DFT results

MACE-MPA-0 (machine-learned potential) predicts that Pd1 Pt1 Ru2 Si4 in #6 has a conventional cell volume (8 atoms) of 115.3 Å³ and a volume per atom of 14.41 Å³.
HSE06 hybrid DFT predicts that lanthanum zirconium oxide in #36 has a conventional cell volume (44 atoms) of 650.8 Å³.